Computed values

We ran DFT-PBE on NaCrSe2 in R-3m and found that its volume of the unit cell (hexagonal axes, 12 atoms) is 253.1 Å³ and its volume per atom is 21.09 Å³.
When ordered Ga0.5Al0.5N in P3m1 is calculated with SevenNet-0 (machine-learned potential), the volume of the unit cell (12 atoms) is 134.0 Å³ and the volume per atom is 11.16 Å³.
We ran DFT-r2SCAN on MgInAlF6 in F-43m and found that its volume of the unit cell is 469.4 Å³ and its number of formula units Z is 4.
We ran PET-MAD-S 1.6 (machine-learned potential) on Ta6W4CuRh in I4/mmm and found that its volume of the unit cell (24 atoms) is 393.1 Å³ and its volume per atom is 16.38 Å³.
We ran DFT-PBE on tetragonal tungsten(VI) oxide in P4/nmm and found that its volume of the unit cell is 114.7 Å³, its number of formula units Z is 2 and its volume per atom is 14.34 Å³.
We ran rVV10 on C9H10As2 in P2_1 and found that its volume of the unit cell is 477.0 Å³ and its number of formula units Z is 2.
We ran r2SCAN+U on Mn2RhTiO6 in P1 and found that its volume of the unit cell (Z = 2) is 214.0 Å³.
When HgZn3Te2Se2 in Cm is calculated with PET-MAD-S 1.6 (machine-learned potential), the volume of the unit cell (16 atoms) is 435.5 Å³.
We ran DFT-PBEsol on PbHg5S2Te4 in P3m1 and found that its volume of the unit cell (Z = 1) is 393.2 Å³ and its volume per atom is 32.77 Å³.
When Cr8Ni3Zn in C2/m is calculated with DFT-r2SCAN, the volume of the unit cell (48 atoms) is 591.8 Å³ and the volume per atom is 12.33 Å³.
When PdNb2S6 in C2/m is calculated with optB88-vdW, the volume of the unit cell (Z = 2) is 356.8 Å³.
When Sc2HfCo3 in P4/mmm is calculated with DFT-HSE06, the volume of the unit cell is 98.46 Å³ and the number of formula units Z is 1.
We ran SevenNet-l3i5 (machine-learned potential) on Pb2TiSnO6 in I4mm and found that its volume of the unit cell (Z = 2) is 269.3 Å³.
We ran SevenNet-l3i5 (machine-learned potential) on Ir3Si4 in C2/m and found that its volume of the unit cell (14 atoms) is 217.6 Å³.
We ran DFT (LDA) on SC16 gallium arsenide and found that its volume of the unit cell (16 atoms) is 327.0 Å³ and its volume per atom is 20.44 Å³.
We ran r2SCAN+rVV10 on tribarium silicate in I4/mcm and found that its volume of the unit cell is 591.5 Å³ and its number of formula units Z is 4.
When ZrRh2Au in P4/mmm is calculated with PET-OMat-S (machine-learned potential), the volume of the unit cell is 65.19 Å³ and the number of formula units Z is 1.
We ran DFT-HSE06 on C15 YIr2 in Fd-3m and found that its volume of the unit cell (24 atoms) is 424.0 Å³ and its volume per atom is 17.67 Å³.
We ran DFT (LDA) on In2AsSb in P-4m2 and found that its volume of the unit cell is 245.0 Å³ and its number of formula units Z is 2.
We ran DFT-r2SCAN on Pd2Bi in Cmc2_1 and found that its volume of the unit cell (24 atoms) is 456.7 Å³ and its volume per atom is 19.03 Å³.
When GaAlBi2 in P3m1 is calculated with DFT-r2SCAN, the volume of the unit cell is 128.7 Å³, the number of formula units Z is 1 and the volume per atom is 32.17 Å³.
When silver orthovanadate in I-42m is calculated with r2SCAN+rVV10, the volume of the unit cell is 238.6 Å³, the number of atoms in the cell is 16 and the volume per atom is 14.91 Å³.
We ran DFT (LDA) on nickel germanide in P2_13 and found that its volume of the unit cell is 98.09 Å³ and its number of formula units Z is 4.
We ran DFT-r2SCAN on LiMg2B4 in Immm and found that its volume of the unit cell is 152.3 Å³ and its number of formula units Z is 2.
When KTl3F4 in Pm is calculated with MS0, the volume of the unit cell (Z = 1) is 170.5 Å³.
When FeCoPdMn in Pmmm is calculated with vdW-DF-cx, the volume of the unit cell (4 atoms) is 51.36 Å³.
We ran r2SCAN+D3(BJ)-ATM on gold cyanide in R3m and found that its volume of the unit cell (hexagonal axes, Z = 3) is 166.5 Å³ and its volume per atom is 18.50 Å³.
We ran DFT-r2SCAN on Zr6Ru5Al7 in P6_3/mcm and found that its volume of the unit cell is 602.6 Å³ and its number of atoms in the cell is 36.
We ran DFT-r2SCAN on gamma-tellurium dioxide and found that its volume of the unit cell is 190.1 Å³, its number of atoms in the cell is 12 and its volume per atom is 15.84 Å³.
When InAlGa2O6 in R3 is calculated with DFT-PBE, the volume of the unit cell (hexagonal axes) is 315.3 Å³ and the number of formula units Z is 3.
When BaSrMgP2 in Cmc21 is calculated with LAK, the volume of the unit cell (20 atoms) is 581.6 Å³.
When HgGeCl6 in R-3 is calculated with DFT-PBEsol, the volume of the unit cell (hexagonal axes) is 558.4 Å³ and the number of atoms in the cell is 24.